Simulation summary

1. CuGa2AsS2 (I-4m2): DFT-LDA volume of the unit cell 234.0 Å³, number of atoms in the cell 12, volume per atom 19.50 Å³
2. trigonal MgZnO2 (P3m1): DFT (PBEsol) cell volume V 47.43 Å³, number of formula units Z 1, volume per atom 11.86 Å³
3. rhombohedral Ce2Ir5B2 (R-3m): r2SCAN meta-GGA unit-cell volume (hexagonal axes) 821.3 Å³, number of formula units Z 6
4. tetragonal Hf3TiO8 (P-4m2): DFT (PBE) unit cell volume 131.6 Å³, number of formula units Z 1
5. orthorhombic SbNO (I2_12_12_1): DFT (PBEsol) unit cell volume (Z = 4) 238.8 Å³
6. CdAlSbTe (Pmm2): HSE06+D3 conventional cell volume 122.4 Å³, number of atoms in the cell 4
7. YGe3N3 (P1): r2SCAN meta-GGA cell volume V 1100 Å³, number of atoms in the cell 70
8. orthorhombic NbMoPd4 (Pmmm): r2SCAN meta-GGA unit cell volume 91.08 Å³, number of atoms in the cell 6, volume per atom 15.18 Å³